{"compound": "monoclinic HfO2", "space_group": "P21/c", "system": "F on O's site next to Sr on Hf's site", "method": "DFT-r2SCAN", "remark": "the host may rearrange around F_O–Sr_Hf(+2); a lower state of F_O–Sr_Hf(+2) may be missing; the host may rearrange around Sr_Hf(+1)", "E_bind (F_O[+] + Sr_Hf[+] ⇌ (F_O-Sr_Hf)[2+], positive = bound) [eV]": 0.14}
{"compound": "zinc-blende cadmium telluride", "space_group": "F-43m", "system": "nearest-neighbor Cl_Te–Na_Cd pair", "method": "DFT-r2SCAN", "E_bind (Cl_Te[+] + Na_Cd[-] ⇌ (Cl_Te-Na_Cd)[0], positive = bound) [eV]": 0.89}
{"compound": "beta-Ga2O3", "space_group": "C2/m", "system": "Fe on Ga's site next to S on O's site", "method": "DFT-HSE06", "E_bind (Fe_Ga[0] + S_O[2+] ⇌ (Fe_Ga-S_O)[2+], positive = bound) [eV]": 0.07, "E_bind (Fe_Ga[0] + S_O[0] ⇌ (Fe_Ga-S_O)[0], positive = bound) [eV]": 0.00, "E_bind (Fe_Ga[-] + S_O[0] ⇌ (Fe_Ga-S_O)[-], positive = bound) [eV]": 0.18}
{"compound": "wurtzite gallium(III) nitride", "system": "nearest-neighbor Cd_Ga–P_N pair", "method": "DFT-HSE06", "remark": "Cd_Ga–P_N can rearrange into a lower defect", "E_bind (Fermi level in the middle of the gap, positive = bound) [eV]": -0.18, "E_bind (Fermi level at the conduction band minimum, positive = bound) [eV]": -0.18, "E_bind (neutral defects, positive = bound) [eV]": 0.63}
{"compound": "sapphire (aluminum oxide)", "system": "nearest-neighbor Ca_Al–Cu_i pair", "method": "PBE0", "E_bind (Ca_Al[0] + Cu_i[2+] ⇌ (Ca_Al-Cu_i)[2+], positive = bound) [eV]": 1.20, "E_bind (Ca_Al[-] + Cu_i[2+] ⇌ (Ca_Al-Cu_i)[+], positive = bound) [eV]": 1.01, "E_bind (Ca_Al[-] + Cu_i[+] ⇌ (Ca_Al-Cu_i)[0], positive = bound) [eV]": 0.68}
{"compound": "argutite (germania)", "system": "nearest-neighbor Ga_Ge–N_O pair", "method": "DFT-HSE06", "E_bind (Fermi level in the middle of the gap, positive = bound) [eV]": -0.17, "E_bind (Fermi level at the conduction band minimum, positive = bound) [eV]": -0.84, "E_bind (neutral defects, positive = bound) [eV]": 0.19}
{"compound": "α-quartz SiO2", "space_group": "P3221", "system": "interstitial F next to interstitial F", "method": "DFT-HSE06", "remark": "the host may rearrange around F_i–F_i(0); F_i(+1) can rearrange into a lower defect; F_i can rearrange into a lower defect", "E_bind (Fermi level at the valence band maximum, positive = bound) [eV]": 0.46}
{"compound": "zinc-blende gallium(III) arsenide", "space_group": "F-43m", "system": "nearest-neighbor Si_Ga–V_Ga pair", "method": "DFT-HSE06", "remark": "v_Ga can rearrange into a lower defect", "E_bind (Si_Ga[+] + V_Ga[-] ⇌ (Si_Ga-V_Ga)[0], positive = bound) [eV]": 0.47, "E_bind (Si_Ga[+] + V_Ga[2-] ⇌ (Si_Ga-V_Ga)[-], positive = bound) [eV]": 0.69, "E_bind (Si_Ga[+] + V_Ga[3-] ⇌ (Si_Ga-V_Ga)[2-], positive = bound) [eV]": 0.90}
{"compound": "monoclinic ZrO2", "space_group": "P21/c", "system": "Hf on Zr's site next to interstitial F", "method": "DFT-HSE06", "remark": "Hf_Zr–F_i can rearrange into a lower defect; the host may rearrange around F_i(0); F_i can rearrange into a lower defect", "E_bind (Hf_Zr[0] + F_i[0] ⇌ (Hf_Zr-F_i)[0], positive = bound) [eV]": -0.12}
{"compound": "c-silicon", "system": "nearest-neighbor As_Si–F_i pair", "method": "DFT-HSE06", "E_bind (Fermi level at the valence band maximum, positive = bound) [eV]": -0.33, "E_bind (Fermi level in the middle of the gap, positive = bound) [eV]": 0.30, "E_bind (Fermi level at the conduction band minimum, positive = bound) [eV]": 0.76, "E_bind (neutral defects, positive = bound) [eV]": 1.44}
{"compound": "rhombohedral perovskite LAO", "system": "nearest-neighbor Ca_La–V_Al pair", "method": "PBE0", "remark": "the host may rearrange around Ca_La–v_Al(0); the host may rearrange around v_Al(+1); a level of Ca_La–v_Al may be missing", "E_bind (Ca_La[-] + V_Al[+] ⇌ (Ca_La-V_Al)[0], positive = bound) [eV]": 1.32}
{"compound": "bixbyite indium(III) oxide", "system": "nearest-neighbor C_O–Ge_In pair", "method": "DFT-HSE06", "E_bind (C_O[2+] + Ge_In[+] ⇌ (C_O-Ge_In)[3+], positive = bound) [eV]": 1.00}
{"compound": "w-aluminum nitride", "system": "nearest-neighbor Ga_Al–Sc_Al pair", "method": "DFT-r2SCAN", "E_bind (Ga_Al[0] + Sc_Al[0] ⇌ (Ga_Al-Sc_Al)[0], positive = bound) [eV]": -0.01}
{"compound": "beta-silicon nitride", "system": "nearest-neighbor Mg_Si–P_Si pair", "method": "DFT-HSE06", "E_bind (Mg_Si[0] + P_Si[+] ⇌ (Mg_Si-P_Si)[+], positive = bound) [eV]": 0.57, "E_bind (Mg_Si[-] + P_Si[+] ⇌ (Mg_Si-P_Si)[0], positive = bound) [eV]": 1.01, "E_bind (Mg_Si[2-] + P_Si[+] ⇌ (Mg_Si-P_Si)[-], positive = bound) [eV]": 1.52, "E_bind (Mg_Si[2-] + P_Si[-] ⇌ (Mg_Si-P_Si)[3-], positive = bound) [eV]": -0.37}
{"compound": "zinc-blende SiGe", "space_group": "F-43m", "system": "nearest-neighbor B_Ge–V_Ge pair, an ordered alloy", "method": "DFT-HSE06", "remark": "B_Ge–v_Ge(-1) can rearrange into a lower defect; v_Ge(-1) can rearrange into a lower defect", "E_bind (Fermi level in the middle of the gap, positive = bound) [eV]": 0.01}
{"compound": "disilicon dinitride oxide", "space_group": "Cmc21", "system": "nearest-neighbor V_N–V_Si pair", "method": "PBE0", "remark": "v_N–v_Si can rearrange into a lower defect; v_N can rearrange into a lower defect; v_Si can rearrange into a lower defect", "E_bind (V_N[+] + V_Si[0] ⇌ (V_N-V_Si)[+], positive = bound) [eV]": 2.76, "E_bind (V_N[+] + V_Si[-] ⇌ (V_N-V_Si)[0], positive = bound) [eV]": 4.69}